LaGaSe2 (space group Cm) (at 300 K) was studied in r²SCAN+rVV10, where its lattice contribution to the thermal conductivity equals 2.4 W/mK, its lattice thermal conductivity without isotope scattering equals 2.5 W/mK, its lattice contribution to the thermal conductivity with 100 nm grains equals 1.7 W/mK, its lattice thermal diffusivity equals 1.5 mm²/s, its constant-volume heat capacity equals 1.62 MJ/(m³ K) and its heat-capacity-weighted anharmonic phonon linewidth as a percentage of frequency equals 1.7.
Within r²SCAN+rVV10 with HSE06 band edges, interstitial Se in YSbSe3 (space group P21/m) (in the growth that favours it most) (remark: further charges may be stable) is found to have a charge-state 0 formation energy (EF at the VB maximum) of 1.07 eV, a charge-state -1 formation energy (EF at the VB maximum) of 2.27 eV and a charge-state -2 formation energy (EF at the VB maximum) of 2.57 eV.
Recoil-free γ-ray resonance absorption by tin-119 in BaAgSn2Se6 (space group C2/c) was studied in r²SCAN+rVV10, where its Sn isomer shift δ (vs. CaSnO3 or SnO2) equals 1.68 mm/s, its Mössbauer quadrupole splitting of tin equals -1.30 mm/s, its EFG tensor eigenvalue Vzz for Sn equals 15.5 ×10²¹ V/m² and its η of the EFG at Sn equals 0.31.
The (001) surface of Cu2ZnSiSeS3 (space group Cm) (ending in half a plane of Cu over 2 S, from the bulk band edges) was studied in HSE06, where its E_vac − E_VBM equals 5.45 eV.
Within r²SCAN with spin–orbit coupling, orthorhombic osmium diboride (space group Pmmn) (remark: The undoped crystal's own electrons and holes change the coefficient by 10 μV/K or more up to 10²¹ per cm³ at 300 K, up to 10²¹ at 600 K and up to 10²¹ at 900 K, and the second set's often at heavier doping and lower temperature too. Those values, of which some even have their sign reversed, hang on the overlap, and on giving electrons and holes the same relaxation time. r2SCAN can close a real gap. HSE06 gives these bands no gap) is found to have an intrinsic electrical conductivity in the c direction divided by the relaxation time at 300 K of 390 ×10¹⁸ per Ω m s, an intrinsic electrical conductivity in the c direction divided by the relaxation time at 600 K of 390 ×10¹⁸ per Ω m s and an intrinsic electrical conductivity in the c direction divided by the relaxation time at 900 K of 400 ×10¹⁸ per Ω m s.
The (21-30) surface of MnFeGa (space group P63/mmc) was studied in r2SCAN, where its work function φ equals 4.46 eV.
Within r2SCAN, Hf2S3 (space group R-3) is found to have an unscreened free-electron (Drude) plasma energy of 3.21 eV, a minimum unscreened plasma energy over polarizations of 1.62 eV, a ħω of the lowest plasmon of 20.38 eV, a plasmonic quality factor −ε1/ε2 at 633 nm of 0.36, an αs (opaque sample) of 57 % and a VLT (10 nm film) of 70 %.
Within r2SCAN, Sc2ZrAg6 (space group C2/m) is found to have a volume per atom of 18.9 Å^3/atom.
Within r²SCAN+rVV10, KSmTe2 (space group R-3m) is found to have an EFG tensor eigenvalue Vzz for K of -0.76 ×10²¹ V/m², a η of the EFG at K of 0.00, an absolute value of eQV_zz/h at the potassium nucleus of 1.10 MHz, a highest-frequency K NQR line of 0.551 MHz, an EFG tensor eigenvalue Vzz for Te of -0.149 ×10²¹ V/m² and a η of the EFG at Te of 0.00.
KBaAsS3 (space group P21/c) was studied in r²SCAN+rVV10, where its absolute value of eQV_zz/h at the barium nucleus equals 20.8 MHz, its highest-frequency Ba NQR line equals 11.0 MHz, its EFG tensor eigenvalue Vzz for As equals -19.2 ×10²¹ V/m², its η of the EFG at As equals 0.32, its absolute value of eQV_zz/h at the arsenic nucleus equals 144 MHz and its highest-frequency As NQR line equals 73.3 MHz.
Within r2SCAN, Sc2C (space group R-3m) is found to have a volume per atom of 17.7 Å^3/atom.
FrCuMgSe2 (space group Cmme) was studied in r²SCAN+rVV10, where its mean net atomic charge of Fr from Bader analysis equals 0.80 e, its mean net atomic charge of Cu from Bader analysis equals 0.25 e, its mean net atomic charge of Mg from Bader analysis equals 1.64 e and its mean net atomic charge of Se from Bader analysis equals -1.35 e.
CuBrCl3 (space group P-1) was studied in r²SCAN+rVV10, where its reflectance at a wavelength of 450 nm equals 27 %, its reflectance at a wavelength of 550 nm equals 15 %, its reflectance at a wavelength of 633 nm equals 22 % and its reflectance at a wavelength of 650 nm equals 22 %.
Within r²SCAN+U+rVV10, KMnSbI6 (space group P312) is found to have a n(Sb 5p) per atom summed over filled states of 2.4, a n(I 5p) per atom summed over filled states of 5.4 and an occupied I 5p band centre relative to the VBM of -1.52 eV.
Within r²SCAN with spin–orbit coupling, Sr4Bi2S (space group I4/mmm) is found to have a spin-splitting energy ΔE (VB) of 0.00 meV, a valence-band spin-splitting strength αv of 0.00 eV Å, a conduction band spin-splitting energy of 0.00 meV and a spin-splitting parameter α of the conduction band of 0.00 eV Å.
Within PBEsol, ordered Sn0.1875Ge0.75Si0.0625 (space group R3m) (-1.6% biaxial strain in the (0001) plane) (remark: doubtful) is found to have an E_strain of 5.646 meV/atom.
LiVCl4 (space group P-1) (at 300 K) was studied in r²SCAN+U+rVV10, where its κph ∥ a equals 6.2 W/mK, its lattice thermal conductivity along [010] equals 2.5 W/mK and its lattice thermal conductivity along the c axis equals 1.4 W/mK.
Within r2SCAN, Y3CH (space group C2/m) is found to have a bulk modulus B of 60 GPa.
NaCaCeBr6 (space group P-31c) was studied in r²SCAN+U, where its shortest Ca–Br distance equals 2.90 Å, its shortest Ce–Br distance equals 2.93 Å and its shortest Na–Br distance equals 3.04 Å.
NiCuZn6 (space group I4/mmm) was studied in r2SCAN, where its unscreened free-electron (Drude) plasma energy equals 7.72 eV, its minimum unscreened plasma energy over polarizations equals 6.49 eV, its ħω of the lowest plasmon equals 12.99 eV, its plasmonic quality factor −ε1/ε2 at 633 nm equals 0.08, its αs (opaque sample) equals 27 % and its VLT (10 nm film) equals 17 %.
Al5As3Se3 (space group Pmm2) was studied in PBEsol, with the gap widened to HSE06's, where its ion-clamped dielectric constant (Eg increased to the HSE06 value) equals 6.6 and its static dielectric constant ε0 with a scissor correction to the HSE06 gap equals 9.2.
LaFCl2 (space group R3m) was studied in HSE06+D3, where its unit-cell parameter a equals 4.160 Å, its unit cell dimension c equals 19.62 Å, its crystal density equals 3.876 g/cc, its mean nearest-neighbor separation equals 2.692 Å, its shortest Cl–X distance (X in the first shell) equals 2.982 Å and its distance from Cl to its farthest first-shell neighbor equals 2.984 Å.
Within r2SCAN, Mg4In2Bi (space group I-42d) is found to have a n(In 5s) per atom summed over filled states of 1.7, an EF-referenced center of mass of the occupied In 5s partial DOS of -5.39 eV, a n(In 5p) per atom summed over filled states of 3.0, an EF-referenced center of mass of the occupied In 5p partial DOS of -2.23 eV, a n(Bi 6s) per atom summed over filled states of 1.9 and an EF-referenced center of mass of the occupied Bi 6s partial DOS of -11.27 eV.
Within r2SCAN, Rb2(NH3)2C2 (space group C2/m) is found to have an rms displacement of Rb along the a axis at 298 K of 0.199 Å, an rms displacement of Rb along the b axis at 298 K of 0.159 Å, a u_rms of Rb along c at 298 K of 0.163 Å, an rms displacement of C along the a axis at 298 K of 0.195 Å, an rms displacement of C along the b axis at 298 K of 0.172 Å and a u_rms of C along c at 298 K of 0.167 Å.
SrErInCl6 (space group P-31c) was studied in r²SCAN+rVV10, where its formation energy equals -2.36 eV/atom.
Ca4SiBr4 (space group C2/m) was studied in r²SCAN+rVV10, where its computed band gap equals 0.59 eV.
Within r2SCAN, Ni2Rh5Pt (space group I4/mmm) is found to have a shortest Ni–Pt distance of 2.66 Å, a shortest Ni–Rh distance of 2.66 Å and a NN Rh–Rh separation of 2.66 Å.
Conduction-band electrons in Ag2MgP2S6 (space group C2/c) was studied in HSE06 with spin–orbit coupling, where its absolute Seebeck coefficient S(T = 900 K) at doping level N = 1e+18 cm⁻³ equals -588 uV/K, its absolute Seebeck coefficient S(T = 900 K) at doping level N = 1e+19 cm⁻³ equals -391 uV/K, its absolute Seebeck coefficient S(T = 900 K) at doping level N = 1e+20 cm⁻³ equals -204 uV/K and its absolute Seebeck coefficient S(T = 900 K) at doping level N = 1e+21 cm⁻³ equals -73 uV/K.
Within r2SCAN, LaPtSi (space group P213) is found to have a reflectance at a wavelength of 450 nm of 49 %, a reflectance at a wavelength of 550 nm of 54 %, a reflectance at a wavelength of 633 nm of 55 % and a reflectance at a wavelength of 650 nm of 54 %.
the rhombohedral NaScO2(10-14)/monoclinic Zn2V2O7(021) interface was studied in r²SCAN+rVV10, where its work per unit area to separate the interface into two free surfaces equals 0.67 J m⁻², its minimum distance across the interface d_min equals 1.93 Å and its interface dipole equals -1.53 eV.
C2/m BiSe2(100) on F-43m InAs(110) was studied in r²SCAN+rVV10, where its minimum distance across the interface d_min equals 2.61 Å.
C20H10N4O2 (space group P-1) was studied in r²SCAN+rVV10, where its n(C 2p) per atom summed over filled states equals 2.6, its occupied C 2p band centre relative to the VBM equals -5.60 eV, its n(H 1s) per atom summed over filled states equals 0.6, its occupied H 1s band centre relative to the VBM equals -6.67 eV, its n(O 2p) per atom summed over filled states equals 4.6 and its occupied O 2p band centre relative to the VBM equals -4.21 eV.